{"formula": "NaCdAs", "sg": "Pnma", "xc": "HSE06 with spin–orbit coupling", "relaxation-time-normalized electrical conductivity of the undoped crystal at room temperature [×10¹⁸ per Ω m s]": 0.049, "relaxation-time-normalized electrical conductivity of the undoped crystal at 600 K [×10¹⁸ per Ω m s]": 0.48, "relaxation-time-normalized electrical conductivity of the undoped crystal at 900 K [×10¹⁸ per Ω m s]": 1.3}
{"formula": "CaAgBi", "sg": "P63mc", "xc": "HSE06 with spin–orbit coupling", "relaxation-time-normalized electrical conductivity of the undoped crystal at room temperature [×10¹⁸ per Ω m s]": 11, "relaxation-time-normalized electrical conductivity of the undoped crystal at 600 K [×10¹⁸ per Ω m s]": 13, "relaxation-time-normalized electrical conductivity of the undoped crystal at 900 K [×10¹⁸ per Ω m s]": 17}
{"formula": "CaAuSb", "sg": "P63/mmc", "xc": "r2SCAN with spin–orbit coupling", "remark": "The undoped crystal's own electrons and holes change the coefficient by 10 μV/K or more up to 10²⁰ per cm³ at 300 K, up to 10²⁰ at 600 K and up to 10²⁰ at 900 K, and the second set's often at heavier doping and lower temperature too. Those values, of which some even have their sign reversed, hang on the overlap, and on giving electrons and holes the same relaxation time. r2SCAN can close a real gap", "a-axis electrical conductivity per relaxation time σ/τ of the undoped material at room temperature [×10¹⁸ per Ω m s]": 34, "a-axis electrical conductivity per relaxation time σ/τ of the undoped material at 600 K [×10¹⁸ per Ω m s]": 41, "a-axis electrical conductivity per relaxation time σ/τ of the undoped material at 900 K [×10¹⁸ per Ω m s]": 48, "c-axis electrical conductivity per relaxation time σ/τ of the undoped material at room temperature [×10¹⁸ per Ω m s]": 3.2, "c-axis electrical conductivity per relaxation time σ/τ of the undoped material at 600 K [×10¹⁸ per Ω m s]": 4.0, "c-axis electrical conductivity per relaxation time σ/τ of the undoped material at 900 K [×10¹⁸ per Ω m s]": 5.4}
{"formula": "BaHgS2", "sg": "Pmc21", "xc": "r2SCAN with spin–orbit coupling", "a-axis electrical conductivity per relaxation time σ/τ of the undoped material at 900 K [×10¹⁸ per Ω m s]": 0.0016, "intrinsic b-axis conductivity normalised by the relaxation time τ at 900 K [×10¹⁸ per Ω m s]": 0.00041, "c-axis electrical conductivity per relaxation time σ/τ of the undoped material at 900 K [×10¹⁸ per Ω m s]": 0.00064}
{"formula": "C40 CrSi2", "sg": "P6222", "xc": "HSE06 with spin–orbit coupling", "relaxation-time-normalized electrical conductivity of the undoped crystal at 900 K [×10¹⁸ per Ω m s]": 0.0036}
{"formula": "AgCdGaTe3", "sg": "Cm", "xc": "HSE06 with spin–orbit coupling", "electrical conductivity per relaxation time σ/τ of the undoped material in its most conductive direction at room temperature [×10¹⁸ per Ω m s]": 7.9e-06, "electrical conductivity per relaxation time σ/τ of the undoped material in its most conductive direction at 600 K [×10¹⁸ per Ω m s]": 0.0098, "electrical conductivity per relaxation time σ/τ of the undoped material in its most conductive direction at 900 K [×10¹⁸ per Ω m s]": 0.15, "σ_2/τ (undoped, 300 K) [×10¹⁸ per Ω m s]": 4.2e-06, "σ_2/τ (undoped, 600 K) [×10¹⁸ per Ω m s]": 0.0052, "σ_2/τ (undoped, 900 K) [×10¹⁸ per Ω m s]": 0.070}
{"formula": "KZnAs", "sg": "P63/mmc", "xc": "r2SCAN with spin–orbit coupling", "remark": "The undoped crystal's own electrons and holes change the coefficient by 10 μV/K or more up to 10¹⁸ per cm³ at 900 K, and the second set's often at heavier doping and lower temperature too. Those values hang on the gap, and on giving electrons and holes the same relaxation time. r2SCAN usually makes a gap too narrow. HSE06 gives these bands a gap of 1.15 eV", "relaxation-time-normalized electrical conductivity of the undoped crystal at 600 K [×10¹⁸ per Ω m s]": 0.0010, "relaxation-time-normalized electrical conductivity of the undoped crystal at 900 K [×10¹⁸ per Ω m s]": 0.029}
{"formula": "BeCdGe2P4", "sg": "I-4", "xc": "HSE06 with spin–orbit coupling", "a-axis electrical conductivity per relaxation time σ/τ of the undoped material at 900 K [×10¹⁸ per Ω m s]": 0.00023, "c-axis electrical conductivity per relaxation time σ/τ of the undoped material at 900 K [×10¹⁸ per Ω m s]": 0.00019}
{"formula": "Cu2CdSiTeS3", "sg": "Cm", "xc": "r2SCAN with spin–orbit coupling", "remark": "The undoped crystal's own electrons and holes change the coefficient by 10 μV/K or more up to 10¹⁸ per cm³ at 900 K, and the second set's often at heavier doping and lower temperature too. Those values hang on the gap, and on giving electrons and holes the same relaxation time. r2SCAN usually makes a gap too narrow. HSE06 gives these bands a gap of 1.70 eV", "electrical conductivity per relaxation time σ/τ of the undoped material in its most conductive direction at 600 K [×10¹⁸ per Ω m s]": 0.00046, "electrical conductivity per relaxation time σ/τ of the undoped material in its most conductive direction at 900 K [×10¹⁸ per Ω m s]": 0.024, "σ_2/τ (undoped, 600 K) [×10¹⁸ per Ω m s]": 0.00032, "σ_2/τ (undoped, 900 K) [×10¹⁸ per Ω m s]": 0.015, "relaxation-time-normalized conductivity at 600 K (undoped, third-highest principal value) [×10¹⁸ per Ω m s]": 0.00028, "relaxation-time-normalized conductivity at 900 K (undoped, third-highest principal value) [×10¹⁸ per Ω m s]": 0.013}
{"formula": "W7MoSe16", "sg": "P-6m2", "xc": "r2SCAN with spin–orbit coupling", "remark": "The undoped crystal's own electrons and holes change the coefficient by 10 μV/K or more up to 10¹⁸ per cm³ at 900 K, and the second set's often at heavier doping and lower temperature too. Those values hang on the gap, and on giving electrons and holes the same relaxation time. r2SCAN usually makes a gap too narrow. HSE06 gives these bands a gap of 1.40 eV", "relaxation-time-normalized electrical conductivity of the undoped crystal at 600 K [×10¹⁸ per Ω m s]": 0.00030, "relaxation-time-normalized electrical conductivity of the undoped crystal at 900 K [×10¹⁸ per Ω m s]": 0.017}
{"formula": "ZnSiAsP", "sg": "Cc", "xc": "r2SCAN with spin–orbit coupling", "relaxation-time-normalized electrical conductivity of the undoped crystal at 900 K [×10¹⁸ per Ω m s]": 0.0013}
{"formula": "Cu2MgTiSe4", "sg": "I-42m", "xc": "HSE06 with spin–orbit coupling", "relaxation-time-normalized electrical conductivity of the undoped crystal at 900 K [×10¹⁸ per Ω m s]": 0.00028}
{"formula": "Bi2GeSe4", "sg": "R3m", "xc": "HSE06 with spin–orbit coupling", "a-axis electrical conductivity per relaxation time σ/τ of the undoped material at room temperature [×10¹⁸ per Ω m s]": 1.6, "a-axis electrical conductivity per relaxation time σ/τ of the undoped material at 600 K [×10¹⁸ per Ω m s]": 4.9, "a-axis electrical conductivity per relaxation time σ/τ of the undoped material at 900 K [×10¹⁸ per Ω m s]": 8.7, "c-axis electrical conductivity per relaxation time σ/τ of the undoped material at room temperature [×10¹⁸ per Ω m s]": 0.70, "c-axis electrical conductivity per relaxation time σ/τ of the undoped material at 600 K [×10¹⁸ per Ω m s]": 1.6, "c-axis electrical conductivity per relaxation time σ/τ of the undoped material at 900 K [×10¹⁸ per Ω m s]": 2.5}
{"formula": "Ba4BiSbO", "sg": "I4mm", "xc": "HSE06 with spin–orbit coupling", "a-axis electrical conductivity per relaxation time σ/τ of the undoped material at 600 K [×10¹⁸ per Ω m s]": 0.0044, "a-axis electrical conductivity per relaxation time σ/τ of the undoped material at 900 K [×10¹⁸ per Ω m s]": 0.074, "c-axis electrical conductivity per relaxation time σ/τ of the undoped material at 600 K [×10¹⁸ per Ω m s]": 0.00065, "c-axis electrical conductivity per relaxation time σ/τ of the undoped material at 900 K [×10¹⁸ per Ω m s]": 0.011}
{"formula": "Sn3SeS3", "sg": "P21/m", "xc": "r2SCAN with spin–orbit coupling", "remark": "The undoped crystal's own electrons and holes change the coefficient by 10 μV/K or more up to 10¹⁹ per cm³ at 300 K, up to 10²⁰ at 600 K and up to 10²⁰ at 900 K, and the second set's often at heavier doping and lower temperature too. Those values, of which some even have their sign reversed, hang on the overlap, and on giving electrons and holes the same relaxation time. r2SCAN can close a real gap. HSE06 gives these bands a gap of 0.20 eV", "relaxation-time-normalized conductivity at room temperature (undoped, third-highest principal value) [×10¹⁸ per Ω m s]": 0.53, "relaxation-time-normalized conductivity at 600 K (undoped, third-highest principal value) [×10¹⁸ per Ω m s]": 1.6, "relaxation-time-normalized conductivity at 900 K (undoped, third-highest principal value) [×10¹⁸ per Ω m s]": 3.1}
{"formula": "AgBi2RhO6", "sg": "R3", "xc": "r2SCAN with spin–orbit coupling", "remark": "The undoped crystal's own electrons and holes change the coefficient by 10 μV/K or more up to 10¹⁹ per cm³ at 300 K, up to 10²⁰ at 600 K and up to 10²¹ at 900 K, and the second set's often at heavier doping and lower temperature too. Those values, of which some even have their sign reversed, hang on the gap, and on giving electrons and holes the same relaxation time. r2SCAN usually makes a gap too narrow. HSE06 gives these bands a gap of 0.86 eV", "a-axis electrical conductivity per relaxation time σ/τ of the undoped material at room temperature [×10¹⁸ per Ω m s]": 0.073, "a-axis electrical conductivity per relaxation time σ/τ of the undoped material at 600 K [×10¹⁸ per Ω m s]": 1.8, "a-axis electrical conductivity per relaxation time σ/τ of the undoped material at 900 K [×10¹⁸ per Ω m s]": 6.2, "c-axis electrical conductivity per relaxation time σ/τ of the undoped material at room temperature [×10¹⁸ per Ω m s]": 0.047, "c-axis electrical conductivity per relaxation time σ/τ of the undoped material at 600 K [×10¹⁸ per Ω m s]": 1.2, "c-axis electrical conductivity per relaxation time σ/τ of the undoped material at 900 K [×10¹⁸ per Ω m s]": 4.1}
{"formula": "TiFeCoGa", "sg": "F-43m", "xc": "r2SCAN with spin–orbit coupling", "remark": "The undoped crystal's own electrons and holes change the coefficient by 10 μV/K or more up to 10¹⁹ per cm³ at 300 K, up to 10²⁰ at 600 K and up to 10²⁰ at 900 K, and the second set's often at heavier doping and lower temperature too. Those values hang on the gap, and on giving electrons and holes the same relaxation time. HSE06 gives these bands a gap of 1.01 eV", "relaxation-time-normalized electrical conductivity of the undoped crystal at room temperature [×10¹⁸ per Ω m s]": 1.7, "relaxation-time-normalized electrical conductivity of the undoped crystal at 600 K [×10¹⁸ per Ω m s]": 8.4, "relaxation-time-normalized electrical conductivity of the undoped crystal at 900 K [×10¹⁸ per Ω m s]": 17}
{"formula": "NdCuOTe", "sg": "P4/nmm", "xc": "r2SCAN with spin–orbit coupling", "a-axis electrical conductivity per relaxation time σ/τ of the undoped material at 900 K [×10¹⁸ per Ω m s]": 0.0015, "c-axis electrical conductivity per relaxation time σ/τ of the undoped material at 900 K [×10¹⁸ per Ω m s]": 0.0010}
{"formula": "LaAsTe", "sg": "Pnma", "xc": "HSE06 with spin–orbit coupling", "relaxation-time-normalized electrical conductivity of the undoped crystal at room temperature [×10¹⁸ per Ω m s]": 0.0014, "relaxation-time-normalized electrical conductivity of the undoped crystal at 600 K [×10¹⁸ per Ω m s]": 0.15, "relaxation-time-normalized electrical conductivity of the undoped crystal at 900 K [×10¹⁸ per Ω m s]": 0.90}
{"formula": "Bi2Te3", "sg": "Fmm2", "xc": "HSE06 with spin–orbit coupling", "c-axis electrical conductivity per relaxation time σ/τ of the undoped material at room temperature [×10¹⁸ per Ω m s]": 0.13, "c-axis electrical conductivity per relaxation time σ/τ of the undoped material at 600 K [×10¹⁸ per Ω m s]": 1.9, "c-axis electrical conductivity per relaxation time σ/τ of the undoped material at 900 K [×10¹⁸ per Ω m s]": 5.2}
{"formula": "NaInSe2", "sg": "R-3m", "xc": "r2SCAN with spin–orbit coupling", "a-axis electrical conductivity per relaxation time σ/τ of the undoped material at 900 K [×10¹⁸ per Ω m s]": 0.0032, "c-axis electrical conductivity per relaxation time σ/τ of the undoped material at 900 K [×10¹⁸ per Ω m s]": 0.0015}
{"formula": "LaOS", "sg": "Cmce", "xc": "r2SCAN with spin–orbit coupling", "a-axis electrical conductivity per relaxation time σ/τ of the undoped material at 900 K [×10¹⁸ per Ω m s]": 7.9e-06, "intrinsic b-axis conductivity normalised by the relaxation time τ at 900 K [×10¹⁸ per Ω m s]": 0.00041, "c-axis electrical conductivity per relaxation time σ/τ of the undoped material at 900 K [×10¹⁸ per Ω m s]": 0.00042}
{"formula": "CuAuGa2S4", "sg": "I-4", "xc": "HSE06 with spin–orbit coupling", "relaxation-time-normalized electrical conductivity of the undoped crystal at 900 K [×10¹⁸ per Ω m s]": 0.00034}
{"formula": "Cu2InGaS4", "sg": "I-4", "xc": "HSE06 with spin–orbit coupling", "relaxation-time-normalized electrical conductivity of the undoped crystal at 900 K [×10¹⁸ per Ω m s]": 0.00024}